Computed values

Ba5LaS6 in C2/m
functional: r2SCAN+rVV10
La-site Vzz: 0.34 ×10²¹ V/m²
asymmetry parameter η of the La EFG tensor: 0.78
La quadrupolar coupling magnitude: 1.68 MHz
highest La NQR frequency: 0.336 MHz

La2CuRhO6 in R-3
functional: r2SCAN
linear pressure coefficient of Eg: 5.3 meV/GPa
calculated ∂Eg/∂(ln V): -0.93 eV
calculated V(∂Eg^dir/∂V): -1.01 eV
logarithmic derivative of the magnetic moment with respect to volume: 0.04
bulk modulus B: 175 GPa

Ag5PtCl12 in P-1
functional: r2SCAN+rVV10
net spin moment μS from a spin-orbit calculation: 2.98 μB per formula unit

CsMgAgTe2 in Cmme
functional: r2SCAN
volume: 36.7 Å3/atom

antiferrodistortive SrTiO3, Mg_Ti-Sc_Ti pair
functional: r2SCAN
remark: sensitive to the host's soft mode; the perfect host can distort, which the reference lacks; Mg_Ti–Sc_Ti(-1) has rearranged away from the named sites; the host may rearrange around Mg_Ti–Sc_Ti(-1)
ε(3-/-) − Ev: -0.02 eV

ZrRhP in Pnma, holes
functional: r2SCAN+SOC
remark: The undoped crystal's own electrons and holes change the coefficient by 10 μV/K or more up to 10²¹ per cm³ at 300 K, up to 10²¹ at 600 K and up to 10²¹ at 900 K, and the second set's often at heavier doping and lower temperature too. Those values, of which some even have their sign reversed, hang on the overlap, and on giving electrons and holes the same relaxation time. r2SCAN can close a real gap. HSE06 gives these bands no gap
Seebeck coefficient at 900 K and a carrier concentration of 1e+18 cm⁻³: -11 μV K⁻¹
Seebeck coefficient at 900 K and a carrier concentration of 1e+19 cm⁻³: -10 μV K⁻¹
Seebeck coefficient at 900 K and a carrier concentration of 1e+20 cm⁻³: -2 μV K⁻¹
Seebeck coefficient at 900 K and a carrier concentration of 1e+21 cm⁻³: 56 μV K⁻¹

Zr4PdPt in P4/mcc
functional: r2SCAN
Fermi-level density of states: 1.03 per eV per atom

theta-Al2O3, -1% biaxial strain in the (001) plane
functional: PBEsol
lowest Γ-point phonon frequency excluding acoustic modes (imaginary reported as negative): 184.8 cm^-1
mean clamped-ion dielectric constant: 3.202
mean long-wavelength refractive index: 1.790
experiment: unstrained Al2O3 (phase not stated): electronic permittivity = 3.1 (square of refractive index), refractive index = 1.76 (mean index)